Calculations on skutterudite-type NiSb3 with r²SCAN yield a Fermi-surface rms of the electron group velocity of 0.49 ×10⁶ m/s, a ħω_ln of 12 meV, a ħω̄_2 of 15 meV, a λ⟨ω²⟩ of 91 meV², an energy below which phonons contribute 50% of the EPC constant λ of 13 meV and a maximum phonon energy of 27 meV.
Calculations on Pr2Ni2Sn in Immm, orthorhombic with r²SCAN yield a Fermi-surface rms of the electron group velocity of 0.39 ×10⁶ m/s, a ħω_ln of 9.3 meV, a ħω̄_2 of 12 meV, a λ⟨ω²⟩ of 64 meV², an energy below which phonons contribute 50% of the EPC constant λ of 9.7 meV and a maximum phonon energy of 22 meV.
Calculations on La6Mg23P in Fm-3m, cubic with r²SCAN yield a Fermi-surface rms of the electron group velocity of 0.22 ×10⁶ m/s, a ħω_ln of 12 meV, a ħω̄_2 of 17 meV, a λ⟨ω²⟩ of 140 meV², an energy below which phonons contribute 50% of the EPC constant λ of 11 meV and a maximum phonon energy of 37 meV.
Calculations on PrSi in Pnma, orthorhombic with r²SCAN yield a Fermi-surface rms of the electron group velocity of 0.39 ×10⁶ m/s, a ħω_ln of 16 meV, a ħω̄_2 of 21 meV, a λ⟨ω²⟩ of 170 meV², an energy below which phonons contribute 50% of the EPC constant λ of 14 meV and a maximum phonon energy of 39 meV.